Calculated properties

r2SCAN meta-GGA predicts that ScGaAl (Immm) has an Al 3p electron count per atom (filled states) of 2.2 and an occupied Al 3p band centre relative to E_F of -3.50 eV.

r2SCAN meta-GGA gives Co3InN (Pm-3m) a N 2p electron count per atom (filled states) of 4.3 and an occupied N 2p band centre relative to E_F of -7.02 eV.

r2SCAN meta-GGA predicts that Nb9Co4Ge (I4/mcm) has a Ge 4p electron count per atom (filled states) of 2.9 and an occupied Ge 4p band centre relative to E_F of -3.75 eV.

r2SCAN meta-GGA predicts that CaCu5In2 (Immm) has a Cu 3d electron count per atom (filled states) of 9.8, an occupied Cu 3d band centre relative to E_F of -3.07 eV, an In 5s electron count per atom (filled states) of 1.5, an occupied In 5s band centre relative to E_F of -5.45 eV, an In 5p electron count per atom (filled states) of 2.5 and an occupied In 5p band centre relative to E_F of -2.78 eV.

r2SCAN+rVV10 gives Fr2ThPo3 (C2/m) a Th 6d electron count per atom (filled states) of 2.3, a centre of gravity of the occupied Th 6d states with respect to the top of the valence band of -1.79 eV, a Th 5f electron count per atom (filled states) of 0.6, a centre of gravity of the occupied Th 5f states with respect to the top of the valence band of -0.52 eV, a Po 6p electron count per atom (filled states) of 4.7 and a centre of gravity of the occupied Po 6p states with respect to the top of the valence band of -1.06 eV.

r2SCAN meta-GGA predicts that Ba2YPt4Sn3 (P-4m2) has a Sn 5s electron count per atom (filled states) of 1.5, an occupied Sn 5s band centre relative to E_F of -7.68 eV, a Sn 5p electron count per atom (filled states) of 3.0 and an occupied Sn 5p band centre relative to E_F of -3.02 eV.

r2SCAN meta-GGA gives BaRu2BP (I4mm) a P 3p electron count per atom (filled states) of 3.6 and an occupied P 3p band centre relative to E_F of -4.41 eV.

r2SCAN meta-GGA gives Sr3Ag9In2 (Immm) an Ag 4d electron count per atom (filled states) of 9.9, an occupied Ag 4d band centre relative to E_F of -4.89 eV, an In 5s electron count per atom (filled states) of 1.6, an occupied In 5s band centre relative to E_F of -5.44 eV, an In 5p electron count per atom (filled states) of 2.7 and an occupied In 5p band centre relative to E_F of -2.52 eV.

r2SCAN meta-GGA predicts that La3PtN (Pnma) has a N 2p electron count per atom (filled states) of 3.9 and an occupied N 2p band centre relative to E_F of -2.85 eV.

r2SCAN+rVV10 predicts that KPrTe4 (P4/nbm) has a K 3p electron count per atom (filled states) of 6.0, a centre of gravity of the occupied K 3p states with respect to the top of the valence band of -14.55 eV, a Pr 5d electron count per atom (filled states) of 2.0, a Te 5s electron count per atom (filled states) of 1.8, a centre of gravity of the occupied Te 5s states with respect to the top of the valence band of -11.30 eV and a Te 5p electron count per atom (filled states) of 4.4.

r2SCAN meta-GGA gives TlAlO2 (R32) a Tl 6s electron count per atom (filled states) of 1.7, a centre of gravity of the occupied Tl 6s states with respect to the top of the valence band of -3.44 eV, a Tl 6p electron count per atom (filled states) of 0.7, a centre of gravity of the occupied Tl 6p states with respect to the top of the valence band of -3.25 eV, an Al 3p electron count per atom (filled states) of 0.7 and a centre of gravity of the occupied Al 3p states with respect to the top of the valence band of -4.20 eV.

r2SCAN meta-GGA gives bromosodalite (Na4Al3Si3O12Br) a Br 4p electron count per atom (filled states) of 5.7 and a centre of gravity of the occupied Br 4p states with respect to the top of the valence band of -0.05 eV.

r2SCAN meta-GGA predicts that Ti2MnIr2CuAl2 (P-4m2) has a Cu 3d electron count per atom (filled states) of 9.7, an occupied Cu 3d band centre relative to E_F of -3.64 eV, an Al 3p electron count per atom (filled states) of 2.5 and an occupied Al 3p band centre relative to E_F of -3.79 eV.

r2SCAN meta-GGA predicts that Zr2AuO (Cmcm) has a Zr 4d electron count per atom (filled states) of 2.9, an occupied Zr 4d band centre relative to E_F of -2.84 eV, an Au 5d electron count per atom (filled states) of 9.5, an occupied Au 5d band centre relative to E_F of -5.33 eV, an O 2p electron count per atom (filled states) of 4.8 and an occupied O 2p band centre relative to E_F of -7.40 eV.

r2SCAN+U predicts that K2FePuO6 (Fm-3m) has a Pu 5f electron count per atom (filled states) of 4.7, a centre of gravity of the occupied Pu 5f states with respect to the top of the valence band of -2.04 eV, an O 2p electron count per atom (filled states) of 4.7 and a centre of gravity of the occupied O 2p states with respect to the top of the valence band of -2.05 eV.

r2SCAN+rVV10 gives NaNpSe2 (R-3m) a Np 6d electron count per atom (filled states) of 1.9, a Np 5f electron count per atom (filled states) of 4.2, a centre of gravity of the occupied Np 5f states with respect to the top of the valence band of -0.78 eV, a Se 4p electron count per atom (filled states) of 4.7 and a centre of gravity of the occupied Se 4p states with respect to the top of the valence band of -3.05 eV.

r2SCAN meta-GGA gives Sr2AgZn2 (C2/m) an Ag 4d electron count per atom (filled states) of 9.9, an occupied Ag 4d band centre relative to E_F of -5.12 eV, a Zn 3d electron count per atom (filled states) of 10 and an occupied Zn 3d band centre relative to E_F of -7.42 eV.

r2SCAN meta-GGA predicts that Pr3Ni6Si2 (Im-3m) has a Pr 5d electron count per atom (filled states) of 2.5, an occupied Pr 5d band centre relative to E_F of -2.50 eV, a Ni 3d electron count per atom (filled states) of 8.9, an occupied Ni 3d band centre relative to E_F of -2.01 eV, a Si 3p electron count per atom (filled states) of 3.1 and an occupied Si 3p band centre relative to E_F of -3.41 eV.

r2SCAN meta-GGA gives V2FePtN (P4/mmm) a N 2p electron count per atom (filled states) of 4.2 and an occupied N 2p band centre relative to E_F of -6.43 eV.

r2SCAN+rVV10 gives Y6SnTe3S2 (C2/m) an Y 4d electron count per atom (filled states) of 2.1, an occupied Y 4d band centre relative to E_F of -3.29 eV, a Sn 5s electron count per atom (filled states) of 1.3, an occupied Sn 5s band centre relative to E_F of -7.85 eV, a Sn 5p electron count per atom (filled states) of 3.2 and an occupied Sn 5p band centre relative to E_F of -2.09 eV.

r2SCAN+rVV10 gives Pd2VTe6 (C2/m) a Te 5p electron count per atom (filled states) of 4.2 and an occupied Te 5p band centre relative to E_F of -3.05 eV.

r2SCAN+U+rVV10 predicts that KCo2SbCl8 (R-3) has a K 3p electron count per atom (filled states) of 6.0, a centre of gravity of the occupied K 3p states with respect to the top of the valence band of -12.31 eV, a Co 3d electron count per atom (filled states) of 7.2, a centre of gravity of the occupied Co 3d states with respect to the top of the valence band of -3.17 eV, a Sb 5s electron count per atom (filled states) of 2.0 and a centre of gravity of the occupied Sb 5s states with respect to the top of the valence band of -7.24 eV.

r2SCAN+U predicts that Ba3Cr2SbO9 (Ama2) has a Sb 5p electron count per atom (filled states) of 1.1, a centre of gravity of the occupied Sb 5p states with respect to the top of the valence band of -5.65 eV, an O 2p electron count per atom (filled states) of 5.1 and a centre of gravity of the occupied O 2p states with respect to the top of the valence band of -2.89 eV.

r2SCAN meta-GGA gives SrGaO(BO3) (Pbam) an O 2p electron count per atom (filled states) of 5.0 and a centre of gravity of the occupied O 2p states with respect to the top of the valence band of -2.04 eV.